Simulation summary

## ordered Bi2Te1.5Se1.5 (Cm, no. 8), electron carriers
r²SCAN+SOC results
remark: The undoped crystal's own electrons and holes change the coefficient by 10 μV/K or more up to 10¹⁸ per cm³ at 300 K, up to 10¹⁹ at 600 K and up to 10²⁰ at 900 K, and the second set's often at heavier doping and lower temperature too. Those values hang on the gap, and on giving electrons and holes the same relaxation time. r2SCAN usually makes a gap too narrow. HSE06 gives these bands a gap of 0.21 eV
Seebeck coefficient (1e+18 cm⁻³ doping, 900 K): -25 μV/K
Seebeck coefficient (1e+19 cm⁻³ doping, 900 K): -61 μV/K
Seebeck coefficient (1e+20 cm⁻³ doping, 900 K): -126 μV/K

## CaB2S3O13 (P21/m, no. 11), electron carriers
HSE06+SOC results
Seebeck coefficient (1e+18 cm⁻³ doping, 900 K): -576 μV/K
Seebeck coefficient (1e+19 cm⁻³ doping, 900 K): -378 μV/K
Seebeck coefficient (1e+20 cm⁻³ doping, 900 K): -190 μV/K
Seebeck coefficient (1e+21 cm⁻³ doping, 900 K): -43 μV/K

## lead selenide Pb2Se5 (P1, no. 1), electron carriers
r²SCAN+SOC results
remark: The undoped crystal's own electrons and holes change the coefficient by 10 μV/K or more up to 10¹⁸ per cm³ at 300 K, up to 10¹⁹ at 600 K and up to 10²⁰ at 900 K, and the second set's often at heavier doping and lower temperature too. Those values hang on the gap, and on giving electrons and holes the same relaxation time. r2SCAN usually makes a gap too narrow. HSE06 gives these bands a gap of 0.59 eV
Seebeck coefficient (1e+18 cm⁻³ doping, 900 K): -131 μV/K
Seebeck coefficient (1e+19 cm⁻³ doping, 900 K): -160 μV/K
Seebeck coefficient (1e+20 cm⁻³ doping, 900 K): -234 μV/K
Seebeck coefficient (1e+21 cm⁻³ doping, 900 K): -81 μV/K

## thorium selenide ThSe3 (P21/m, no. 11), electron carriers
r²SCAN+SOC results
Seebeck coefficient (1e+18 cm⁻³ doping, 900 K): -699 μV/K
Seebeck coefficient (1e+19 cm⁻³ doping, 900 K): -502 μV/K
Seebeck coefficient (1e+20 cm⁻³ doping, 900 K): -305 μV/K
Seebeck coefficient (1e+21 cm⁻³ doping, 900 K): -127 μV/K

## BiP5 (P21/m), holes
HSE06+SOC results
Seebeck coefficient (1e+18 cm⁻³ doping, 900 K): -7 μV/K
Seebeck coefficient (1e+19 cm⁻³ doping, 900 K): -3 μV/K
Seebeck coefficient (1e+20 cm⁻³ doping, 900 K): 34 μV/K
Seebeck coefficient (1e+21 cm⁻³ doping, 900 K): 51 μV/K

## copper gallium aluminum selenide Cu2GaAlSe4 (I-4, no. 82), p-type transport
HSE06+SOC results
Seebeck coefficient (1e+18 cm⁻³ doping, 900 K): 707 μV/K
Seebeck coefficient (1e+19 cm⁻³ doping, 900 K): 509 μV/K
Seebeck coefficient (1e+20 cm⁻³ doping, 900 K): 318 μV/K
Seebeck coefficient (1e+21 cm⁻³ doping, 900 K): 156 μV/K

## CuAu-type In0.5Ga0.5P, p-type transport
r²SCAN+SOC results
Seebeck coefficient (1e+18 cm⁻³ doping, 900 K): 665 μV/K
Seebeck coefficient (1e+19 cm⁻³ doping, 900 K): 468 μV/K
Seebeck coefficient (1e+20 cm⁻³ doping, 900 K): 278 μV/K
Seebeck coefficient (1e+21 cm⁻³ doping, 900 K): 123 μV/K

## kesterite-type Cu2ZnGeSe4, p-type transport
HSE06+SOC results
Seebeck coefficient (1e+18 cm⁻³ doping, 900 K): 658 μV/K
Seebeck coefficient (1e+19 cm⁻³ doping, 900 K): 484 μV/K
Seebeck coefficient (1e+20 cm⁻³ doping, 900 K): 294 μV/K
Seebeck coefficient (1e+21 cm⁻³ doping, 900 K): 137 μV/K

## CdBeS2 (I-42d), holes
HSE06+SOC results
Seebeck coefficient (1e+18 cm⁻³ doping, 900 K): 749 μV/K
Seebeck coefficient (1e+19 cm⁻³ doping, 900 K): 551 μV/K
Seebeck coefficient (1e+20 cm⁻³ doping, 900 K): 356 μV/K
Seebeck coefficient (1e+21 cm⁻³ doping, 900 K): 177 μV/K

## SiTe2 (P21/c), holes
r²SCAN+SOC results
remark: The undoped crystal's own electrons and holes change the coefficient by 10 μV/K or more up to 10¹⁸ per cm³ at 900 K, and the second set's often at heavier doping and lower temperature too. Those values hang on the gap, and on giving electrons and holes the same relaxation time. r2SCAN usually makes a gap too narrow. HSE06 gives these bands a gap of 1.17 eV
Seebeck coefficient (1e+18 cm⁻³ doping, 900 K): 268 μV/K
Seebeck coefficient (1e+19 cm⁻³ doping, 900 K): 447 μV/K
Seebeck coefficient (1e+20 cm⁻³ doping, 900 K): 272 μV/K
Seebeck coefficient (1e+21 cm⁻³ doping, 900 K): 128 μV/K

## calcium zinc phosphide Ca2ZnP2 (Cmc21, no. 36), electron carriers
r²SCAN+SOC results
Seebeck coefficient (1e+18 cm⁻³ doping, 900 K): -582 μV/K
Seebeck coefficient (1e+19 cm⁻³ doping, 900 K): -386 μV/K
Seebeck coefficient (1e+20 cm⁻³ doping, 900 K): -206 μV/K
Seebeck coefficient (1e+21 cm⁻³ doping, 900 K): -95 μV/K

## Na2SiO3 (Cmc21, no. 36), p-type transport
r²SCAN+SOC results
Seebeck coefficient (1e+18 cm⁻³ doping, 900 K): 862 μV/K
Seebeck coefficient (1e+19 cm⁻³ doping, 900 K): 664 μV/K
Seebeck coefficient (1e+20 cm⁻³ doping, 900 K): 465 μV/K
Seebeck coefficient (1e+21 cm⁻³ doping, 900 K): 266 μV/K

## Na3In(PO4)2 (C2/m), holes
r²SCAN+SOC results
Seebeck coefficient (1e+18 cm⁻³ doping, 900 K): 762 μV/K
Seebeck coefficient (1e+19 cm⁻³ doping, 900 K): 564 μV/K
Seebeck coefficient (1e+20 cm⁻³ doping, 900 K): 366 μV/K
Seebeck coefficient (1e+21 cm⁻³ doping, 900 K): 178 μV/K

## In(TeO3)F (P21/c, no. 14), p-type transport
r²SCAN+SOC results
Seebeck coefficient (1e+18 cm⁻³ doping, 900 K): 822 μV/K
Seebeck coefficient (1e+19 cm⁻³ doping, 900 K): 624 μV/K
Seebeck coefficient (1e+20 cm⁻³ doping, 900 K): 426 μV/K
Seebeck coefficient (1e+21 cm⁻³ doping, 900 K): 232 μV/K

## NaPb2IO6 (P21/c), electrons
r²SCAN+SOC results
Seebeck coefficient (1e+18 cm⁻³ doping, 900 K): -708 μV/K
Seebeck coefficient (1e+19 cm⁻³ doping, 900 K): -510 μV/K
Seebeck coefficient (1e+20 cm⁻³ doping, 900 K): -316 μV/K
Seebeck coefficient (1e+21 cm⁻³ doping, 900 K): -149 μV/K

## KAg2SbS4 (I-42m), electrons
r²SCAN+SOC results
remark: The undoped crystal's own electrons and holes change the coefficient by 10 μV/K or more up to 10¹⁸ per cm³ at 900 K, and the second set's often at heavier doping and lower temperature too. Those values hang on the gap, and on giving electrons and holes the same relaxation time. r2SCAN usually makes a gap too narrow. HSE06 gives these bands a gap of 1.28 eV
Seebeck coefficient (1e+18 cm⁻³ doping, 900 K): -306 μV/K
Seebeck coefficient (1e+19 cm⁻³ doping, 900 K): -279 μV/K
Seebeck coefficient (1e+20 cm⁻³ doping, 900 K): -120 μV/K

## Ba2MgGe2O7 (P-421m, no. 113), electron carriers
HSE06+SOC results
Seebeck coefficient (1e+18 cm⁻³ doping, 900 K): -524 μV/K
Seebeck coefficient (1e+19 cm⁻³ doping, 900 K): -327 μV/K
Seebeck coefficient (1e+20 cm⁻³ doping, 900 K): -148 μV/K

## silver indium hafnium sulfide AgInHfS4 (Imma, no. 74), p-type transport
HSE06+SOC results
Seebeck coefficient (1e+18 cm⁻³ doping, 900 K): 766 μV/K
Seebeck coefficient (1e+19 cm⁻³ doping, 900 K): 568 μV/K
Seebeck coefficient (1e+20 cm⁻³ doping, 900 K): 372 μV/K
Seebeck coefficient (1e+21 cm⁻³ doping, 900 K): 183 μV/K

## strontium calcium selenide Sr5CaSe6 (C2/m, no. 12), electron carriers
HSE06+SOC results
Seebeck coefficient (1e+18 cm⁻³ doping, 900 K): -627 μV/K
Seebeck coefficient (1e+19 cm⁻³ doping, 900 K): -429 μV/K
Seebeck coefficient (1e+20 cm⁻³ doping, 900 K): -236 μV/K
Seebeck coefficient (1e+21 cm⁻³ doping, 900 K): -79 μV/K

## La(CN2)F (Cmcm, no. 63), electron carriers
r²SCAN+SOC results
Seebeck coefficient (1e+18 cm⁻³ doping, 900 K): -636 μV/K
Seebeck coefficient (1e+19 cm⁻³ doping, 900 K): -439 μV/K
Seebeck coefficient (1e+20 cm⁻³ doping, 900 K): -246 μV/K
Seebeck coefficient (1e+21 cm⁻³ doping, 900 K): -89 μV/K

## lutetium tantalum oxide LuTa3O9 (P21/m, no. 11), electron carriers
r²SCAN+SOC results
Seebeck coefficient (1e+18 cm⁻³ doping, 900 K): -746 μV/K
Seebeck coefficient (1e+19 cm⁻³ doping, 900 K): -548 μV/K
Seebeck coefficient (1e+20 cm⁻³ doping, 900 K): -350 μV/K
Seebeck coefficient (1e+21 cm⁻³ doping, 900 K): -162 μV/K

## CsSCN (Pnma, no. 62), p-type transport
HSE06+SOC results
Seebeck coefficient (1e+18 cm⁻³ doping, 900 K): 828 μV/K
Seebeck coefficient (1e+19 cm⁻³ doping, 900 K): 630 μV/K
Seebeck coefficient (1e+20 cm⁻³ doping, 900 K): 431 μV/K
Seebeck coefficient (1e+21 cm⁻³ doping, 900 K): 230 μV/K

## YPdAs (Pnma), electrons
HSE06+SOC results
Seebeck coefficient (1e+18 cm⁻³ doping, 900 K): -13 μV/K
Seebeck coefficient (1e+19 cm⁻³ doping, 900 K): -23 μV/K
Seebeck coefficient (1e+20 cm⁻³ doping, 900 K): -106 μV/K
Seebeck coefficient (1e+21 cm⁻³ doping, 900 K): -102 μV/K

## BeSiSb2 (I-42d, no. 122), p-type transport
r²SCAN+SOC results
remark: The undoped crystal's own electrons and holes change the coefficient by 10 μV/K or more up to 10¹⁸ per cm³ at 600 K and up to 10¹⁹ at 900 K, and the second set's often at heavier doping and lower temperature too. Those values hang on the gap, and on giving electrons and holes the same relaxation time. r2SCAN usually makes a gap too narrow. HSE06 gives these bands a gap of 0.73 eV
Seebeck coefficient (1e+18 cm⁻³ doping, 900 K): 114 μV/K
Seebeck coefficient (1e+19 cm⁻³ doping, 900 K): 297 μV/K
Seebeck coefficient (1e+20 cm⁻³ doping, 900 K): 188 μV/K
Seebeck coefficient (1e+21 cm⁻³ doping, 900 K): 77 μV/K

## yttrium bismuth vanadium oxide YBi3V4O16 (C222, no. 21), electron carriers
HSE06+SOC results
Seebeck coefficient (1e+18 cm⁻³ doping, 900 K): -764 μV/K
Seebeck coefficient (1e+19 cm⁻³ doping, 900 K): -566 μV/K
Seebeck coefficient (1e+20 cm⁻³ doping, 900 K): -367 μV/K
Seebeck coefficient (1e+21 cm⁻³ doping, 900 K): -169 μV/K

## SmCuO2 (R-3m), electrons
HSE results
Seebeck coefficient (1e+18 cm⁻³ doping, 900 K): -690 μV/K
Seebeck coefficient (1e+19 cm⁻³ doping, 900 K): -492 μV/K
Seebeck coefficient (1e+20 cm⁻³ doping, 900 K): -296 μV/K
Seebeck coefficient (1e+21 cm⁻³ doping, 900 K): -125 μV/K

## sodium selenide Na2Se2 (P63/mmc, no. 194), electron carriers
HSE06+SOC results
Seebeck coefficient (1e+18 cm⁻³ doping, 900 K): -525 μV/K
Seebeck coefficient (1e+19 cm⁻³ doping, 900 K): -330 μV/K
Seebeck coefficient (1e+20 cm⁻³ doping, 900 K): -160 μV/K

## tetragonal Ag2CdI4 (I-42m, no. 121), p-type transport
r²SCAN+SOC results
Seebeck coefficient (1e+18 cm⁻³ doping, 900 K): 692 μV/K
Seebeck coefficient (1e+19 cm⁻³ doping, 900 K): 494 μV/K
Seebeck coefficient (1e+20 cm⁻³ doping, 900 K): 299 μV/K
Seebeck coefficient (1e+21 cm⁻³ doping, 900 K): 125 μV/K